First-principles data

According to vdW-DF3-opt2, Gd1 Rh2 Si2 (I4/mmm, No. 139) has a cell volume V of 164.1 Å³, a number of formula units Z of 2 and a volume per atom of 16.41 Å³.
According to r2SCAN+rVV10, B2 C1 Th1 (Cmmm, No. 65) has a cell volume V of 100.5 Å³ and a number of formula units Z of 2.
At the DFT (LDA) level, ordered In₀.₆Al₀.₄P (I-4m2, No. 119) shows a cell volume V (20 atoms) of 453.5 Å³.
At the r2SCAN+D3(BJ) level, BiSb5Te9 (Cm) shows a cell volume V (Z = 2) of 993.4 Å³.
At the MACE-MPA-0 (machine-learned potential) level, Ir3 Rh1 (Fmmm, No. 69) shows a cell volume V of 228.4 Å³, a number of atoms in the cell of 16 and a volume per atom of 14.27 Å³.
At the PET-MAD-S 1.6 (machine-learned potential) level, Bi1 Cl2 Cu1 S1 (Cmcm, No. 63) shows a cell volume V of 436.6 Å³, a number of formula units Z of 4 and a volume per atom of 21.83 Å³.
At the HISS level, Cd3ZnHgSe3Te2 (Cm) shows a cell volume V of 591.0 Å³, a number of formula units Z of 2 and a volume per atom of 29.55 Å³.
At the r2SCAN+rVV10 level, Cs3AuPbGe3 (Pmn21) shows a cell volume V of 596.5 Å³ and a number of formula units Z of 2.
At the PET-OMat-S (machine-learned potential) level, Co1 Fe2 O6 Sr3 (P4/mmm, No. 123) shows a cell volume V of 170.6 Å³, a number of atoms in the cell of 12 and a volume per atom of 14.22 Å³.
According to rSCAN, rhombohedral GeTe has a cell volume V (hexagonal axes) of 169.0 Å³ and a number of formula units Z of 3.
At the vdW-DF-cx level, Cu6 Ni1 Pt1 (P4/mmm, No. 123) shows a cell volume V (8 atoms) of 94.32 Å³.
According to r2SCAN+rVV10, PtSnMoS6 (P3m1) has a cell volume V of 180.2 Å³ and a number of formula units Z of 1.
At the RPBE+D3 level, 2H-GaP shows a cell volume V (Z = 2) of 84.30 Å³ and a volume per atom of 21.07 Å³.
According to r2SCAN+rVV10, Se3 Y2 (Fddd, No. 70) has a cell volume V (80 atoms) of 2286 Å³.
At the DFT (r2SCAN) level, Ag1 Cd1 Ga1 Te3 (Cm, No. 8) shows a cell volume V of 386.9 Å³, a number of atoms in the cell of 12 and a volume per atom of 32.24 Å³.
According to DFT (PBEsol), BaSb2O6 (P4/mmm) has a cell volume V of 127.0 Å³ and a number of formula units Z of 1.